DFT results

## MnAs2O6 (space group P-31m, no. 162)
r²SCAN+U results
Pugh's ratio B/G: 2.02
P-wave velocity VP: 6.94 km s⁻¹
S-wave velocity VS: 3.79 km s⁻¹
mean sound speed: 4.23 km s⁻¹
Debye temperature: 575 K
theoretical minimum κL: 1.7 W m-1 K-1

## ordered ZnSe0.875S0.125 (space group F-43m, no. 216), holes in the valence band
HSE06 + spin-orbit coupling results
maximum PF/τ at 300 K: 7.2 ×10¹⁰ W/(m K² s)
maximum PF/τ at 600 K: 24 ×10¹⁰ W/(m K² s)
maximum PF/τ at 900 K: 42 ×10¹⁰ W/(m K² s)

## Pd5CuSe8 (space group I-4m2, no. 119), neutral Pd vacancy (V_{Pd}) (4-fold site), cell size N_atoms = 28
r²SCAN+SOC results
density of states within about 0.4 eV of the Fermi energy: 0.472 states/eV per atom

## Ta7Cr6 (space group R-3m)
DFT (r2SCAN) results
volume dependence of the magnetic moment, ∂ln m/∂ln V: 18.6
modulus of hydrostatic compression: 182 GPa

## NaOs2Br8 (space group P-1, no. 2)
r²SCAN+rVV10 results
ΔE_hull: 23 meV/atom
cohesive energy of the solid: 3.22 eV/atom
theoretical density: 5.64 g/cc
E_form (SOC): -0.477 eV/atom

## Ru2Pt3 (10-11) (space group R-3m, no. 166), 9.4 Å thick film
DFT (r2SCAN) results
nearest-neighbor distance averaged over all atoms: 2.628 Å
slab thickness between the outermost nuclei: 8.366 Å
minimum interatomic distance: 2.527 Å

## R-3c Zr3O(0001) grown on Fd-3m MgCu2(111)
r²SCAN+rVV10 results
interface separation energy: 3.65 J m-2
shortest film–substrate distance: 2.56 Å
interfacial contact potential: -0.125 eV

## Sr2GaTaO6 (space group I4/m), (211) surface
DFT (r2SCAN) results
surface formation energy: 1.42 J m-2

## Au4In3Sb3 (space group P3m1, no. 156), (0001) biaxial strain, ε = -2%
OFR2 results
density of states within about 0.2 eV of the Fermi energy: 0.375 states/eV per atom

## bilayer with WSSe on top of PdS2
HSE06 with r²SCAN's spin-orbit shift results
calculated bandgap of PdS2: 2.21 eV
calculated bandgap of WSSe: 1.90 eV

## Ca2TiNbO6 (space group P21/m, no. 11)
r²SCAN+U results
average on-site force constant of Ca: 116 N/m
average on-site force constant of Ti: 267 N/m
average on-site force constant of Nb: 466 N/m
average on-site force constant of O: 181 N/m

## SrRh6Sn3Si (space group P-6m2, no. 187)
DFT (r2SCAN) results
L* (CIELAB colour): 78
CIELAB a*: 1
b*: 3
metric chroma C*ab: 3